Calculated properties

HfZr3B4 [Cm] was studied in r2SCAN+SOC, where its density of electronic states g(E) within roughly 0.4 eV on either side of the Fermi level equals 0.582 states/eV per atom. Within r2SCAN, Ba2Pd6InAl [C2/m] is found to have a g(EF) of 0.28 per eV per atom. CaAg₄P₂ [R-3m, rhombohedral] was studied in PBEsol, where its softest optical mode frequency at q = 0 (negative if unstable) equals 61.61 1/cm. Within r2SCAN+rVV10, C₁₄H₁₄O₃P₂S [P-1, triclinic] is found to have a closest C–H contact distance of 1.08 Å, a nearest-neighbour C–C distance of 1.39 Å, a closest P–O contact distance of 1.48 Å and a closest C–S contact distance of 1.81 Å. Within r2SCAN with HSE06 band edges, Sb on Sn's site in Be2Sn2As3P [C2] is found to have a number of unpaired electrons per defect of charge +1 of 0.00 and a number of unpaired electrons per defect of charge 0 of 1. CaPd₂Al₉ [I4₁/amd, tetragonal] was studied in r2SCAN, where its bare plasma frequency ωpl equals 3.36 eV, its rms band velocity at the Fermi level equals 4.42 ×10⁵ m/s, its ρ0λ product equals 21.5 ×10⁻¹⁶ Ω m², its smallest intraband plasma frequency equals 2.83 eV, its largest principal value of ωp equals 4.23 eV and its ρ0λ along the best axis equals 14.9 ×10⁻¹⁶ Ω m². Within r2SCAN, Ni₈IrAl₈Si₂ [R3m, rhombohedral] is found to have a calculated density of 6.67 g/cc, a signed distance to the hull of all other phases (positive above) of 35 meV/atom and a D(EF) of 0.28 per eV per atom. Within r2SCAN, the Hf₃Ni/a-ZrO₂ interface (remark: a learned potential made the glass) is found to have a work function of the separated electrode of 3.62 eV and a rigid work of separation of 4.11 J m-2. Within r2SCAN, AgInGa₄ [C2/m, monoclinic] is found to have a principal component of the electric field gradient at the silver site of -3.98 ×10²¹ V/m², a ηQ(Ag) of 0.27, a principal component of the electric field gradient at the indium site of 4.65 ×10²¹ V/m², a ηQ(In) of 0.51, a magnitude of the In quadrupole coupling constant of 86.8 MHz and a highest-frequency In NQR line of 14.2 MHz. Fr2AgAlCl6 [Fm-3m] was studied in r2SCAN+rVV10, where its effective mass of electrons equals 0.34 m₀. Within r2SCAN, Sc3MgC4 [Immm] is found to have a shear elastic modulus of 115 GPa and a modulus of elasticity in tension of 273 GPa. Within r2SCAN, ScMgZr₂ [Pmm2, orthorhombic] is found to have an unscreened free-electron (Drude) plasma energy of 2.74 eV, a smallest principal value of unscreened ħω_p of 1.92 eV, a lowest plasmon frequency of 14.27 eV, a localised surface plasmon Q factor (−ε1/ε2) for 633 nm light of 0.33, a solar absorptance αs (opaque) of 38 % and a VLT (10 nm film) of 24 %. Within r2SCAN, GdAuOS [P222₁, orthorhombic] is found to have a Gd-projected spin moment magnitude from a calculation with spin-orbit coupling of 6.83 Bohr magnetons. Within r2SCAN, TiRuIr₂ [P4/mmm, tetragonal] is found to have a Debye characteristic temperature from elastic data of 432.7 K. MgPt6Ge [P4/mmm] was studied in r2SCAN, where its ⟨V_Bader⟩(Mg) equals 4.9 Å³, its ⟨V_Bader⟩(Pt) equals 17.4 Å³ and its ⟨V_Bader⟩(Ge) equals 11.9 Å³. Ca₃UO₆ (tricalcium uranate) [R-3, rhombohedral] was studied in r2SCAN, where its elastic stiffness C11 equals 170 GPa, its elastic stiffness C12 equals 65.2 GPa, its elastic stiffness C13 equals 78.8 GPa, its elastic stiffness C33 equals 143 GPa, its elastic stiffness C44 equals 40.9 GPa and its elastic stiffness C14 equals 0.1 GPa. RbNi₄As₃ [P4/mmm, tetragonal] was studied in r2SCAN+rVV10, for the best-conducting or the mean polarisation (remark: above a zero of ε1 at 3.98 eV that is too damped to count), where its lowest plasmon energy for the electric field along the most conductive direction or averaged over directions equals 14.15 eV. Fm-3m HgF2(110) on I-42d CuInSe2(110) was studied in r2SCAN+rVV10, where its work of separation equals 1.46 J m-2 and its shortest film–substrate distance equals 2.00 Å. YbB2O4 [Pbcn] was studied in r2SCAN, where its real dielectric function ε1(633 nm) equals 2.4 and its imaginary dielectric function ε2(633 nm) equals 1.7. Within r2SCAN, Rb2LiPuF6 [Fm-3m] is found to have a valence-band separation Ev1 − Ev2 within the VBM spin channel of 0.18 eV. In₄GaB₂Sb₇ [Imm2, orthorhombic] was studied in LDA (remark: doubtful: it includes the strain energy of another functional's geometry), where its heat of formation equals 0.17 eV per atom. Within r2SCAN with HSE06's shift, non-crystalline Se₀.₄₁Ge₀.₂₃As₀.₁₈Te₀.₁₈ (remark: a learned potential made the glass) is found to have a n (λ = 1550 nm) of 3.026. Ca₂NiAu₃Al₄ [P-4m2, tetragonal] was studied in r2SCAN, where its Ni 3d orbital occupancy per atom equals 9.0, its nickel 3d band centre (filled states only, Fermi level at zero) equals -1.69 eV, its Au 5d orbital occupancy per atom equals 9.6, its gold 5d band centre (filled states only, Fermi level at zero) equals -5.64 eV, its Al 3p orbital occupancy per atom equals 2.6 and its aluminum 3p band centre (filled states only, Fermi level at zero) equals -3.11 eV. MnZrSnO₆ [P4₂nm, tetragonal] was studied in r2SCAN+U, where its largest on-site spin moment (sphere-integrated) equals 2.65 Bohr magnetons and its energy by which the best altermagnetic configuration is favored over the best non-altermagnetic one equals -5.9 meV per magnetic atom.